{"formula": "MgSb2S4", "sg": "C2/m", "xc": "r2SCAN+rVV10", "rms displacement of S along the a axis at 298 K [Å]": 0.120, "root-mean-square displacement of sulfur atoms along b at 298 K [Å]": 0.103, "S c-axis RMS displacement at 298 K [Å]": 0.116}
{"formula": "pyrochlore Lu2Ti2O7", "sg": "Fd-3m", "xc": "DFT (r2SCAN)", "computed direct gap Eg^dir [eV]": 3.13}
{"formula": "Ca2PtCu4Ge3", "sg": "P-4m2", "xc": "DFT (r2SCAN)", "Ca-3d N(EF) per eV per Ca atom": 0.26, "Pt-5d N(EF) per eV per Pt atom": 0.36, "Cu-3d N(EF) per eV per Cu atom": 0.14, "Ge-4s N(EF) per eV per Ge atom": 0.034, "Ge-4p N(EF) per eV per Ge atom": 0.56}
{"formula": "Ca(N2H4)2(BH4)2", "sg": "C2/m", "xc": "r2SCAN and r2SCAN+rVV10", "high-frequency dielectric constant ε∞": 2.63, "lattice contribution to the static dielectric constant": 2.71, "refractive index n": 1.62, "Δn": 0.036, "reflectance R (hν < Eg)": 0.056, "electronic polarisability [Å³ per formula unit]": 15.1}
{"formula": "ordered SiSe0.5S1.5", "sg": "Cm", "case": "aluminum dopant on a silicon site (AlSi)", "xc": "r2SCAN+rVV10 with HSE06 band edges", "remark": "further charges may be stable", "emission linewidth at 300 K for electron capture by the 0 charge state [eV]": 0.35}
{"formula": "Fe3TiO6", "sg": "P1", "xc": "r2SCAN+U", "average Fe Bader charge [e]": 1.78, "average Ti Bader charge [e]": 2.37, "average O Bader charge [e]": -1.28}
{"formula": "2H graphite (carbon)", "case": "uniaxially strained by +0.75% along [1-100]", "experiment": "unstrained C (graphite, P63/mmc): refractive index 2.5 (at 589 nm)", "xc": "rVV10", "reflectivity at 589 nm [%]": 27.68, "index of refraction n for 589 nm light": 2.541, "k (589 nm)": 1.231, "index of refraction n for 193 nm light": 0.963, "k (193 nm)": 0.376}
{"formula": "EuBe2P2", "sg": "P-3m1", "xc": "hybrid DFT (HSE06)", "computed band gap in one spin channel [eV]": 1.32}
{"formula": "TlSn2Cl6", "sg": "C2/m", "xc": "r2SCAN+rVV10", "visible light transmittance of a 10 nm film [%]": 97, "spectral extent of optical hyperbolicity [eV]": 2.03, "mean interband ε″ (800–2500 nm)": 0.05}
{"formula": "BaAu2Sn4", "sg": "P4_2/mnm", "xc": "DFT (r2SCAN)", "unscreened Drude plasma energy [eV]": 4.66, "minimum unscreened plasma energy over polarizations [eV]": 4.17, "lowest bulk plasmon energy [eV]": 11.94, "LSPR quality factor −ε′/ε″ (λ = 633 nm)": 0.51, "total solar absorptance of an opaque surface [%]": 30, "visible light transmittance of a 10 nm film [%]": 17}
{"formula": "Cs2Te3", "sg": "Cmc21", "case": "-1% uniaxial strain along [100]", "xc": "MACE-MPA-0 (machine-learned potential)", "strain energy per atom [meV atom⁻¹]": 0.176, "uniaxial tensile stress (negative in compression) [GPa]": -0.108}
{"formula": "In3AlAsSb3", "sg": "P3m1", "case": "tin dopant on an aluminum site (SnAl), 1 of 4 replaced", "xc": "hybrid DFT (HSE06)", "density of states within about 0.4 eV of the Fermi energy [states/eV per atom]": 0.066}
{"formula": "orthorhombic SrCuO2", "xc": "DFT (r2SCAN)", "volume per atom [Å^3/atom]": 14}
{"formula": "Gd2AsIBr", "sg": "P3m1", "xc": "r2SCAN+rVV10", "D(EF) with spin-orbit interaction [per eV per atom]": 0.35}
{"formula": "Sr5Ir2Ga5", "sg": "C2/m", "xc": "DFT (r2SCAN)", "unscreened Drude plasma energy [eV]": 2.83, "minimum unscreened plasma energy over polarizations [eV]": 1.81, "lowest bulk plasmon energy [eV]": 11.24, "LSPR quality factor −ε′/ε″ (λ = 633 nm)": 0.48, "total solar absorptance of an opaque surface [%]": 40, "visible light transmittance of a 10 nm film [%]": 42}
{"formula": "Ca2BN2Cl", "sg": "Pnma", "case": "300 K", "xc": "DFT (r2SCAN)", "median vg (heat carriers, lowest-κ direction) [km/s]": 2.1, "median relaxation time τ of the heat carriers in the most thermally resistive direction [ps]": 7.1}
{"formula": "Rh4Zn3Ge", "sg": "I4/mmm", "xc": "DFT (r2SCAN)", "imaginary part of the dielectric constant due to interband transitions at 3 eV": 12, "imaginary part of the dielectric constant due to interband transitions at 5 eV": 4.7}
{"formula": "LaRhAuSn2", "sg": "P4/nmm", "xc": "DFT (r2SCAN)", "imaginary part of the dielectric constant due to interband transitions at 0.5 eV": 53, "imaginary part of the dielectric constant due to interband transitions at 0.75 eV": 36, "imaginary part of the dielectric constant due to interband transitions at 1 eV": 29, "imaginary part of the dielectric constant due to interband transitions at 1.25 eV": 19, "imaginary part of the dielectric constant due to interband transitions at 1.5 eV": 16, "imaginary part of the dielectric constant due to interband transitions at 2 eV": 13}
{"formula": "NdSBr", "sg": "P2_1/c", "xc": "r2SCAN+rVV10", "maximum phonon wavenumber [cm^-1]": 343, "highest Γ-point LO phonon wavenumber [cm^-1]": 343, "first moment of the normalized phonon density of states [cm^-1]": 150, "Debye temperature from the mean phonon frequency [K]": 287, "widest phononic band gap [cm^-1]": 0, "zero-point energy [meV atom⁻¹]": 27.9}
{"formula": "SrCd2TeO6", "sg": "R-3", "xc": "DFT (PBEsol)", "bulk elastic modulus [GPa]": 116}
{"formula": "KYAs2O7", "sg": "C2", "xc": "DFT (r2SCAN)", "m*_DOS (electrons) [m0]": 0.54, "effective conduction band density of states (300 K) [cm⁻³]": 1e+19, "CB1–CB2 separation [eV]": 1.87, "mh [m0]": 9.4, "hole density-of-states effective mass [m0]": 15, "effective density of states in the valence band at 300 K [cm⁻³]": 1.4e+21}
{"formula": "Ir2Cu2Pd", "sg": "R-3m", "xc": "HSE03", "computed band gap Eg [eV]": 0.0}
{"formula": "KNaTeBr6", "sg": "P312", "xc": "r2SCAN+rVV10", "magnitude of e²qQ/h at the Br site [MHz]": 292, "highest Br NQR frequency [MHz]": 146}
{"formula": "NaTiO(AsO4)", "sg": "P2_1/c", "xc": "DFT (r2SCAN)", "Na RMS displacement per axis at 0 K [Å]": 0.071, "Ti RMS displacement per axis at 0 K [Å]": 0.040, "As RMS displacement per axis at 0 K [Å]": 0.034, "O RMS displacement per axis at 0 K [Å]": 0.059}